First-principles data

We ran r2SCAN+U on AgCu₂F₄ (C2/c, no. 15) and found that its distance to the convex hull is 140 meV atom⁻¹ and its density is 5.95 g cm⁻³.

We ran r2SCAN+rVV10 on Tl4PbTe3 (I4/mcm) and found that its distance to the convex hull is 0.0 meV atom⁻¹, its cohesive energy of the solid is 2.90 eV atom⁻¹, its density is 9.05 g cm⁻³ and its energy of formation including the spin-orbit interaction is -0.326 eV atom⁻¹. Experiment gives it a density of 9.07 g/cm³ (tetragonal, experimental density).

When Li₂CaPbBr₆ (R3, no. 146) is calculated with r2SCAN+rVV10, the distance to the convex hull is 25 meV atom⁻¹, the cohesive energy of the solid is 3.42 eV atom⁻¹, the density is 4.38 g cm⁻³ and the energy of formation including the spin-orbit interaction is -1.645 eV atom⁻¹.

We ran r2SCAN on LaSF (Pnma, no. 62) and found that its distance to the convex hull is 136 meV atom⁻¹, its cohesive energy of the solid is 5.91 eV atom⁻¹ and its density is 4.63 g cm⁻³. When LaSF (tetragonal PbFCl type, P4/nmm) is measured, the density is 5.54 g/cm³ (X-ray density).

We ran r2SCAN on Ag2AuAsS4 (I-4) and found that its distance to the convex hull is 93 meV atom⁻¹, its cohesive energy of the solid is 3.04 eV atom⁻¹, its density is 5.67 g cm⁻³ and its energy of formation including the spin-orbit interaction is -0.055 eV atom⁻¹.

We ran r2SCAN+rVV10 on C₇H₇FN₂S (P2₁/c, no. 14) and found that its distance to the convex hull is 231 meV atom⁻¹, its cohesive energy of the solid is 4.84 eV atom⁻¹ and its density is 1.54 g cm⁻³.

We ran r2SCAN+rVV10 on LiTl₂RuCl₆ (P3̄m1, no. 164) and found that its distance to the convex hull is 8 meV atom⁻¹, its cohesive energy of the solid is 3.36 eV atom⁻¹, its density is 5.10 g cm⁻³ and its energy of formation including the spin-orbit interaction is -1.233 eV atom⁻¹.

We ran r2SCAN+rVV10 on K3TaPo2Se2 (Fmm2) and found that its distance to the convex hull is 38 meV atom⁻¹, its cohesive energy of the solid is 3.67 eV atom⁻¹, its density is 4.98 g cm⁻³ and its energy of formation including the spin-orbit interaction is -0.953 eV atom⁻¹.

When LaMg₃As₃ (Pnma, no. 62) is calculated with r2SCAN, the distance to the convex hull is 41 meV atom⁻¹, the cohesive energy of the solid is 3.58 eV atom⁻¹ and the density is 4.30 g cm⁻³.

When Sr₃Hf₂TiO₉ (P3̄m1, no. 164) is calculated with r2SCAN, the distance to the convex hull is 31 meV atom⁻¹, the cohesive energy of the solid is 6.78 eV atom⁻¹, the density is 6.78 g cm⁻³ and the energy of formation including the spin-orbit interaction is -3.553 eV atom⁻¹.

When Cs₂PdBr₃F (Amm2, no. 38) is calculated with r2SCAN+rVV10, the distance to the convex hull is 23 meV atom⁻¹, the cohesive energy of the solid is 3.24 eV atom⁻¹ and the density is 4.38 g cm⁻³.

We ran r2SCAN+rVV10 on C₂₆H₂₈Cl₂N₄O₂RuS₂ (C2, no. 5) and found that its distance to the convex hull is 263 meV atom⁻¹, its cohesive energy of the solid is 4.81 eV atom⁻¹ and its density is 1.70 g cm⁻³.

When CeYO₂Br₂ (P4mm, no. 99) is calculated with r2SCAN+rVV10, the distance to the convex hull is 20 meV atom⁻¹, the cohesive energy of the solid is 6.12 eV atom⁻¹ and the density is 5.67 g cm⁻³.

We ran r2SCAN+rVV10 on C₁₅H₈O₇S (P1̄, no. 2) and found that its distance to the convex hull is 311 meV atom⁻¹, its cohesive energy of the solid is 5.38 eV atom⁻¹ and its density is 1.82 g cm⁻³.

We ran r2SCAN+rVV10 on WMoS4 (Amm2) and found that its distance to the convex hull is 3 meV atom⁻¹, its cohesive energy of the solid is 5.40 eV atom⁻¹, its density is 6.14 g cm⁻³ and its energy of formation including the spin-orbit interaction is -0.938 eV atom⁻¹.

When Cs₂GeCl₄ (I4/mmm, no. 139) is calculated with r2SCAN+rVV10, the distance to the convex hull is 20 meV atom⁻¹, the cohesive energy of the solid is 3.34 eV atom⁻¹ and the density is 3.43 g cm⁻³.

We ran r2SCAN on CaMgSi₂O₆ (C2/c, no. 15) and found that its distance to the convex hull is 80 meV atom⁻¹, its cohesive energy of the solid is 6.13 eV atom⁻¹ and its density is 2.89 g cm⁻³. Experiment gives CaMgSi2O6 (C2/c) a density of 3.277 g/cm³ (diopside, single crystal, 298 K, X-ray density).

We ran r2SCAN+rVV10 on KCrGeSe₃ (P2₁/m, no. 11) and found that its distance to the convex hull is 16 meV atom⁻¹, its cohesive energy of the solid is 3.66 eV atom⁻¹ and its density is 4.44 g cm⁻³.

We ran r2SCAN+rVV10 on K₄SnSiS₆ (P1, no. 1) and found that its distance to the convex hull is 7 meV atom⁻¹, its cohesive energy of the solid is 3.73 eV atom⁻¹, its density is 2.45 g cm⁻³ and its energy of formation including the spin-orbit interaction is -1.198 eV atom⁻¹.

We ran r2SCAN+rVV10 on C₁₄H₁₈BrNO₃S (P1̄, no. 2) and found that its distance to the convex hull is 250 meV atom⁻¹, its cohesive energy of the solid is 4.58 eV atom⁻¹ and its density is 1.70 g cm⁻³.

We ran r2SCAN+rVV10 on Tl2SnIBrCl2 (I4mm) and found that its distance to the convex hull is 69 meV atom⁻¹, its cohesive energy of the solid is 2.90 eV atom⁻¹, its density is 5.34 g cm⁻³ and its energy of formation including the spin-orbit interaction is -0.885 eV atom⁻¹.

When Sr₂YSbO₆ (R3̄, no. 148) is calculated with r2SCAN, the distance to the convex hull is 7 meV atom⁻¹, the cohesive energy of the solid is 5.67 eV atom⁻¹, the density is 5.67 g cm⁻³ and the energy of formation including the spin-orbit interaction is -2.933 eV atom⁻¹.

We ran r2SCAN+rVV10 on NbIrSe₄ (Pmn2₁, no. 31) and found that its distance to the convex hull is 0.0 meV atom⁻¹, its cohesive energy of the solid is 4.95 eV atom⁻¹, its density is 7.61 g cm⁻³ and its energy of formation including the spin-orbit interaction is -0.753 eV atom⁻¹.

When C₅H₃CoN₈NaO₂ (C2/c, no. 15) is calculated with r2SCAN+rVV10, the distance to the convex hull is 310 meV atom⁻¹, the cohesive energy of the solid is 4.93 eV atom⁻¹ and the density is 2.08 g cm⁻³.